Calculated properties

PET-OMAD-S (machine-learned potential) gives Al₂Y (I4/mmm) a unit cell volume (6 atoms) of 122.8 Å³.
r2SCAN gives Mn₂IrAl (P1) a conventional cell volume of 292.0 Å³, a number of atoms in the cell of 20 and a volume per atom of 14.60 Å³.
r2SCAN predicts that Au₇Zn₂Al₂ (Imm2) has a conventional cell volume of 364.8 Å³ and a number of atoms in the cell of 22.
PBEsol predicts that beta-copper(II) selenide has a volume of the unit cell (Z = 12) of 455.4 Å³.